DFT results

## rhodonite (CaMn4Si5O15)
r²SCAN+U and HSE06 results
ion-clamped dielectric constant: 2.95
lattice contribution to the permittivity ε_latt: 5.63
index of refraction (n): 1.72
linear birefringence: 0.012
optical reflectivity at photon energies below Eg: 0.070
electronic part of the polarisability (αel): 27.7 Å³ per formula unit
measured: refractive index 1.739 (rhodonite, at 589 nm, greatest principal value), size of the birefringence 0.013 (rhodonite, single crystal)

## chlorine in an interstitial site at the dimer-containing SiO2/Si(001) interface, incorporated dose: 1.69x10^14 at/cm2
r²SCAN results
remark: a lone dopant may differ; an idealized interface; this method failed its lab check
segregation energy from bulk Si: -2.91 eV
upward shift of the SiO2 band edges relative to silicon caused by the dopant: -0.18 eV

## ZnIn2SnSb4 in I-42m, #121, at a temperature of 300 K
r²SCAN+rVV10 results
κL,a: 11 W/m-K
phonon thermal conductivity along b: 11 W/m-K
κph ∥ c: 11 W/m-K

## SrCd5 in F-43m
HISS results
D(E) averaged from about 0.2 eV below to about 0.2 eV above EF: 0.383 states/eV per atom
single-crystal elastic constant C11: 26.62 GPa
single-crystal elastic constant C12: 44.68 GPa
single-crystal elastic constant C44: 9.17 GPa

## CsK2CrF6 in P21/c, #14
r²SCAN+U results
on-site magnetic moment m_Cr: 2.41 Bohr magnetons

## AgCd2GaSe4 in I-42m, #121, holes
HSE06+SOC results
(S²σ/τ)_max at T = 300 K subject to abs(S) ≥ 100 μV/K: 7.2 ×10¹⁰ W/(m K² s)

## DyPt2Si in Pnma, #62
r²SCAN results
superconducting transition temperature for μ* = 0.10 without 4f moments: 1.1 K
superconducting transition temperature for μ* = 0.16 without 4f moments: 0.32 K

## SrCa(CO3)2 in Pmc21, electrons
r²SCAN+SOC results
maximum PF/τ at 300 K: 5.6 ×10¹⁰ W/(m K² s)
maximum PF/τ at 600 K: 15 ×10¹⁰ W/(m K² s)
maximum PF/τ at 900 K: 20 ×10¹⁰ W/(m K² s)